Task: estimate the r2SCAN result for the (210) surface of TiMnFeCo (F-43m).
Answer: surface energy 2.26 J/m2

Task: estimate the HSE06 result for the (01-12) surface of MgB9N (R-3m) (ending in 4 B over 2 B, from the bulk band edges).
Answer: surface ionization energy 6.64 eV